Calculated properties

Formula; Symmetry; Case; Theory; Remark; Result
OsSn2; I4/mcm; +3% uniaxial strain along [100]; GGA-PBEsol; -; volume 19.7 Å³ per atom
NaK2TlBr4; Cmmm; -; LDA; -; formation energy from the elements -1.76 eV per atom
monoclinic Cd₂UO₅; C2/c, #15; electrons; HSE06 + spin-orbit coupling; The electrons are so heavy that they may hop rather than move in bands, which the calculation assumes; "(PF/τ)_max (300 K) 2.8 ×10¹⁰ W/(m K² s); (PF/τ)_max (600 K) 1.6 ×10¹⁰ W/(m K² s); (PF/τ)_max (900 K) 1.3 ×10¹⁰ W/(m K² s)"
tetragonal Fe₂IrAl₃; P4/mmm, #123; -; MACE-MPA-0 (machine-learned potential); -; wavenumber of the lowest-lying optical phonon at the Brillouin zone centre (negative if imaginary) 108.5 cm⁻¹
rhombohedral Sr₂Pt; R3̄m, #166; -; HSE; doubtful: it includes the strain energy of another functional's geometry; formation energy from the elements -0.64 eV per atom
MnMoO3(SeO3)·H2O; P-1; -; r2SCAN+U; -; "bulk modulus divided by modulus of rigidity 1.89; v_l 4.73 km/s; S-wave velocity V_S 2.63 km/s; average elastic wave velocity v_m 2.93 km/s; T_D 382 K; minimum lattice thermal conductivity κ_min 1.1 W m⁻¹ K⁻¹"
hexagonal LaHfB₄; P6/mmm, #191; -; r²SCAN; -; formation energy from the elements -0.70 eV per atom
cubic Mg₂Si(110)/cubic Xe(110), lattice match 3; -; -; r2SCAN+rVV10 with HSE06 band edges; -; "hole barrier from Mg₂Si into Xe 4.76 eV; electron barrier from Xe into Mg₂Si -1.67 eV"
trigonal hafnium molybdate; P3̄m1, #164; sheet, thickness of 2 layers; LDA; -; theoretical min. direct gap 3.420 eV
Sr4La2Sb3O2; I4/mmm; -; r2SCAN+rVV10; -; "elastic stiffness constant C11 82.3 GPa; elastic stiffness constant C12 37.9 GPa; elastic stiffness constant C13 28.5 GPa; elastic stiffness constant C33 116 GPa; elastic stiffness constant C44 25.1 GPa; elastic stiffness constant C66 42.3 GPa"
hexagonal WC(112̄0) on top of orthorhombic ScAlN₂(100) [wurtzite (11-20)]; -; -; r2SCAN+rVV10 with HSE06 band edges; this method failed a lab check: a barrier's change between two metals on one substrate; "E_c − E_F at the interface 0.963 eV; E_F − E_v at the interface 3.25 eV"
AgIn5Se8; P-42m; -; r²SCAN; -; "G-modulus 15 GPa; Young's modulus (Y) 37 GPa"
SrLaO2(O2); Cm; (11-1) surface, ending in O over O and SrLa; r²SCAN; -; "mean E_surf 0.58 J/m^2; directionally averaged mean tensile surface stress f 0.7 N/m"
tetragonal Sc₄FeCo; P4/mmm, #123; -; r2SCAN + spin-orbit coupling; -; "orbital moment μ_L of Co for spins parallel to the c axis 0.043 μ_B; orbital magnetic moment of cobalt with spins along the a axis 0.044 μ_B"
tetragonal Tl₂AlH₅; P4/mmm, #123; -; HSE; -; CBM effective mass 0.25 mₑ
tetragonal HfIn; P4/mmm, #123; -; r²SCAN; -; "interband part of Im ε(ω) at a photon energy of 3 eV 16; interband part of Im ε(ω) at a photon energy of 5 eV 12"
monoclinic BiIn₂GaS₆; P2₁/m, #11; holes; r2SCAN + spin-orbit coupling; -; "(PF/τ)_max (300 K) 15 ×10¹⁰ W/(m K² s); (PF/τ)_max (600 K) 23 ×10¹⁰ W/(m K² s); (PF/τ)_max (900 K) 30 ×10¹⁰ W/(m K² s)"
cubic Mn₅GaSe₈; F4̄3m, #216; -; r²SCAN; -; "NN Ga–Se separation 2.46 Å; NN Mn–Se separation 2.48 Å"
cubic Pt₃Cd; Pm3̄m, #221; ε_biax = -0.8% in the (001) plane; HSE; -; theoretical electronic band gap 0.00 eV
tetragonal Na₂AgNbSe₄; I4̄2m, #121; -; r²SCAN; -; "hole effective mass m_h* in the (001) plane 0.54 mₑ; hole eff. mass (c direction) 2.5 mₑ"
triclinic Bi₆Ti₃TeO₁₈; P1, #1; V_Te; r2SCAN with HSE06 band edges; -; "(-/2-) level relative to the valence band maximum 1.39 eV; (-/2-) level's depth below the conduction band minimum 2.36 eV; (2-/6-) level relative to the valence band maximum 1.61 eV; (2-/6-) level's depth below the conduction band minimum 2.13 eV"
tetragonal MgIr₂CoC; P4/mmm, #123; -; GGA-PBEsol; -; theoretical electronic band gap 0.00 eV
wurtzite cadmium selenide; P6₃mc, #186; -; GGA-PBEsol; -; maximum phonon frequency at Γ (simulation cell) 193.2 cm⁻¹
Au2PdIn; P4/mmm; -; r²SCAN; -; theoretical electronic band gap 0.00 eV